We ran DFT-r2SCAN on zinc scandium aluminum oxide (Zn3ScAlO6) (#160) and found that its vibrational free energy (50 K) is 69 meV/atom, its vibrational free energy (100 K) is 67 meV/atom, its vibrational free energy (200 K) is 60 meV/atom, its vibrational free energy (298 K) is 45 meV/atom, its vibrational free energy (600 K) is -36 meV/atom and its vibrational free energy (1000 K) is -199 meV/atom.

We ran DFT-r2SCAN on rubidium europium fluoride (RbEu3F10) (#225) and found that its vibrational free energy (50 K) is 41 meV/atom, its vibrational free energy (100 K) is 38 meV/atom, its vibrational free energy (200 K) is 23 meV/atom, its vibrational free energy (298 K) is -2 meV/atom, its vibrational free energy (600 K) is -120 meV/atom and its vibrational free energy (1000 K) is -334 meV/atom.

When AuAsSe (#29) is calculated with r2SCAN+rVV10, the vibrational free energy (50 K) is 26 meV/atom, the vibrational free energy (100 K) is 20 meV/atom, the vibrational free energy (200 K) is -4 meV/atom, the vibrational free energy (298 K) is -38 meV/atom, the vibrational free energy (600 K) is -189 meV/atom and the vibrational free energy (1000 K) is -448 meV/atom.

When thallium gadolinium telluride (TlGdTe2) (#166) is calculated with r2SCAN+rVV10, the vibrational free energy (50 K) is 13 meV/atom, the vibrational free energy (100 K) is 3 meV/atom, the vibrational free energy (200 K) is -33 meV/atom, the vibrational free energy (298 K) is -81 meV/atom, the vibrational free energy (600 K) is -271 meV/atom and the vibrational free energy (1000 K) is -585 meV/atom.

When IrO2F (#9) is calculated with DFT-r2SCAN, the vibrational free energy (50 K) is 69 meV/atom, the vibrational free energy (100 K) is 68 meV/atom, the vibrational free energy (200 K) is 59 meV/atom, the vibrational free energy (298 K) is 44 meV/atom, the vibrational free energy (600 K) is -40 meV/atom and the vibrational free energy (1000 K) is -205 meV/atom.

When barium tantalum oxide (Ba4Ta2O9) (#176) is calculated with DFT-r2SCAN, the vibrational free energy (50 K) is 52 meV/atom, the vibrational free energy (100 K) is 48 meV/atom, the vibrational free energy (200 K) is 32 meV/atom, the vibrational free energy (298 K) is 8 meV/atom, the vibrational free energy (600 K) is -106 meV/atom and the vibrational free energy (1000 K) is -314 meV/atom.

When Ba(AsF6)F (#2) is calculated with DFT-r2SCAN, the vibrational free energy (50 K) is 57 meV/atom, the vibrational free energy (100 K) is 53 meV/atom, the vibrational free energy (200 K) is 39 meV/atom, the vibrational free energy (298 K) is 16 meV/atom, the vibrational free energy (600 K) is -90 meV/atom and the vibrational free energy (1000 K) is -288 meV/atom.

When barium lutetium oxide (BaLu2O4) (#62) is calculated with DFT-r2SCAN, the vibrational free energy (50 K) is 50 meV/atom, the vibrational free energy (100 K) is 48 meV/atom, the vibrational free energy (200 K) is 35 meV/atom, the vibrational free energy (298 K) is 13 meV/atom, the vibrational free energy (600 K) is -93 meV/atom and the vibrational free energy (1000 K) is -291 meV/atom.